PBEsol run on zirconium niobium nitride ZrNbN2 [Imma] finished: conventional cell volume = 355.7 Å³, number of atoms in the cell = 32
r2SCAN run on Ti3Fe4Si4 [Immm] finished: unit cell volume (22 atoms) = 293.0 Å³, volume per atom = 13.32 Å³
PBEsol run on Sc2PAs [R-3m] finished: cell volume V (hexagonal axes) = 227.0 Å³, number of formula units Z = 3
LDA run on Ni-Pt-Cu compound NiPt2Cu3 [Pmmm] finished: unit cell volume = 72.94 Å³, number of formula units Z = 1
r2SCAN run on Mn-In-Al compound MnInAl [P42/mmc] (remark: not the ground state; doubtful) finished: volume of the conventional unit cell (6 atoms) = 118.0 Å³
PBE run on rubidium thulium oxide RbTmO2 [R-3m] finished: unit-cell volume (hexagonal axes) = 202.0 Å³, number of formula units Z = 3
MACE-MPA-0 (machine-learned potential) run on Hf2GeSiO8 [Cmm2] finished: cell volume = 254.5 Å³, number of atoms in the cell = 24
r2SCAN+rVV10 run on karrooite (MgTi2O5) finished: conventional cell volume = 361.0 Å³, number of atoms in the cell = 32
r2SCAN run on Co-Al compound CoAl2 [Fd-3m] finished: cell volume = 1252 Å³, number of atoms in the cell = 96, volume per atom = 13.04 Å³
r2SCANh run on HgCd7Si8As4P12 [P1] finished: volume of the unit cell = 696.3 Å³, number of formula units Z = 1
PBEsol run on periclase (MgO) finished: unit cell volume = 75.12 Å³, number of atoms in the cell = 8
PBEsol run on anatase HfO2 finished: conventional cell volume = 165.1 Å³, number of atoms in the cell = 12
r2SCAN run on Ti-Fe-Co compound TiFe2Co [F-43m] finished: unit cell volume = 196.3 Å³, number of atoms in the cell = 16
r2SCAN+rVV10 run on BaPdO3 [P63/mmc] finished: unit cell volume = 145.4 Å³, number of formula units Z = 2, volume per atom = 14.54 Å³
rev-vdW-DF2 run on PtN2O2 [R-3m] finished: conventional cell volume (hexagonal axes) = 206.4 Å³, number of formula units Z = 3
r2SCAN run on CaMgRh2N2 [Fmmm] finished: cell volume V (Z = 8) = 691.8 Å³, volume per atom = 14.41 Å³
MACE-MPA-0 (machine-learned potential) run on calcium arsenide CaAs [P-62m] finished: unit cell volume (12 atoms) = 317.5 Å³
PET-OMAD-S (machine-learned potential) run on magnesium mercury tin phosphide MgHgSn2P4 [I-4] finished: volume of the unit cell (16 atoms) = 397.4 Å³, volume per atom = 24.84 Å³
r2SCAN run on tantalum telluride Ta3Te5 [C2/m] finished: volume of the conventional unit cell (128 atoms) = 3548 Å³
r2SCAN run on La-Mg-Zn compound LaMgZn2 [Cmcm] finished: volume of the unit cell (16 atoms) = 368.0 Å³, volume per atom = 23.00 Å³
r2SCAN run on rhombohedral Ba2BiSbO6 finished: volume of the unit cell (hexagonal axes) = 471.5 Å³, number of formula units Z = 3
r2SCAN+rVV10 run on Ca-Mg-Cu compound Ca2MgCu2 [P4/mbm] finished: cell volume = 227.9 Å³, number of atoms in the cell = 10
r2SCAN+rVV10 run on lanthanum scandium selenide La3ScSe6 [Pnnm] finished: conventional cell volume = 1055 Å³, number of formula units Z = 4
r2SCAN run on β-RbSiH3 finished: unit cell volume = 183.1 Å³, number of atoms in the cell = 10, volume per atom = 18.31 Å³